hexagonal TiFe<sub>6</sub>Ge<sub>6</sub> (space group P6/mmm)
functional: r2SCAN
magnetic moment per formula unit: 0.00 μB

triclinic Bi<sub>3</sub>Sb<sub>3</sub>F<sub>22</sub> (space group P1)
functional: HSEsol
magnetic moment per formula unit: 0.00 μB

monoclinic FeAlO<sub>2</sub>(OH)<sub>2</sub> (space group Pm)
functional: r2SCAN
magnetic moment per formula unit: 0.00 μB

monoclinic GaSnO<sub>2</sub> (space group C2/m)
functional: r2SCAN+rVV10
magnetic moment per formula unit: 0.00 μB

tetragonal PdNi<sub>2</sub>Cd (space group P4/mmm)
functional: PBEsol
remark: another spin order may be lower
magnetic moment per formula unit: 0.99 μB

orthorhombic TaNb<sub>2</sub>WTe<sub>8</sub> (space group Imm2)
functional: r2SCAN+rVV10
magnetic moment per formula unit: 0.00 μB

orthorhombic iron monoboride (FeB) (space group Pnma)
functional: PBE
magnetic moment per formula unit: 1.12 μB

famatinite-type InGa<sub>3</sub>N<sub>4</sub>
functional: r2SCAN
magnetic moment per formula unit: 0.00 μB

trigonal NaAlS<sub>2</sub> (space group P-3m1)
functional: r2SCAN
magnetic moment per formula unit: 0.00 μB

hexagonal Gd<sub>3</sub>MnFeC<sub>6</sub> (space group P6<sub>3</sub>/m)
functional: PBE+U
remark: another spin order may be lower
magnetic moment per formula unit: 19.26 μB

monoclinic TlAgCdSe<sub>2</sub> (space group P2<sub>1</sub>/c)
functional: r2SCAN+rVV10
magnetic moment per formula unit: 0.00 μB

PtHfIrO6 (space group P21/c)
functional: r2SCAN
magnetic moment per formula unit: 0.16 μB

monoclinic Tl<sub>2</sub>MnV<sub>2</sub>Te<sub>6</sub> (space group C2/m)
functional: r2SCAN+rVV10
magnetic moment per formula unit: 7.18 μB

monoclinic KTlBa<sub>5</sub>Nb<sub>8</sub>O<sub>26</sub> (space group P2)
functional: r2SCAN
magnetic moment per formula unit: 0.00 μB

monoclinic Na<sub>4</sub>H(OH)<sub>3</sub> (space group Pm)
functional: PBE
magnetic moment per formula unit: 0.00 μB

tetragonal AgMn<sub>2</sub>SbTe<sub>4</sub> (space group I-42m)
functional: PBEsol
remark: not the ground state
magnetic moment per formula unit: 9.83 μB

tetragonal cesium tellurate (Cs<sub>2</sub>TeO<sub>4</sub>) (space group P4<sub>1</sub>22)
functional: r2SCAN
magnetic moment per formula unit: 0.00 μB

orthorhombic Ca<sub>3</sub>Zn<sub>4</sub> (space group Immm)
functional: r2SCAN
magnetic moment per formula unit: 0.00 μB

monoclinic Sr<sub>2</sub>TaO<sub>3</sub>(BO<sub>3</sub>) (space group P2<sub>1</sub>/m)
functional: r2SCAN
magnetic moment per formula unit: 0.00 μB

monoclinic erbium chloride (ErCl<sub>3</sub>) (space group C2/m)
functional: r2SCAN
remark: 4f moments left out
magnetic moment per formula unit: 0.00 μB

trigonal Cu<sub>2</sub>PdTe<sub>6</sub> (space group P-31m)
functional: r2SCAN+rVV10
magnetic moment per formula unit: 0.00 μB

hexagonal Cs<sub>6</sub>AlSb<sub>3</sub> (space group P6<sub>3</sub>/m)
functional: PBE
magnetic moment per formula unit: 0.00 μB

tetragonal SrInN (space group P4/nmm)
functional: PBEsol
magnetic moment per formula unit: 0.00 μB

RbSrCrF6 (space group Imma)
functional: r2SCAN+U
magnetic moment per formula unit: 3.00 μB

monoclinic zinc pyroarsenate (Zn<sub>2</sub>As<sub>2</sub>O<sub>7</sub>) (space group C2/m)
functional: HSE06
magnetic moment per formula unit: 0.00 μB

trigonal NiCuAl<sub>3</sub> (space group P3m1)
functional: PBEsol
magnetic moment per formula unit: 0.00 μB

ScMnGe (space group P-62m)
functional: PBE
magnetic moment per formula unit: 2.16 μB

triclinic Fe<sub>16</sub>Al<sub>4</sub>Ge<sub>3</sub>O<sub>32</sub> (space group P1)
functional: r2SCAN
magnetic moment per formula unit: 62.00 μB

rhombohedral K<sub>4</sub>Sc<sub>3</sub>PaS<sub>8</sub> (space group R-3m)
functional: r2SCAN
magnetic moment per formula unit: 1.72 μB

orthorhombic Cs<sub>3</sub>CuO<sub>3</sub> (space group Imm2)
functional: r2SCAN
magnetic moment per formula unit: 0.00 μB

Rb6Ba14P6SI14 (space group P-3)
functional: r2SCAN
magnetic moment per formula unit: 0.00 μB

monoclinic K<sub>2</sub>PH<sub>2</sub> (space group Cm)
functional: PBEsol
magnetic moment per formula unit: 0.00 μB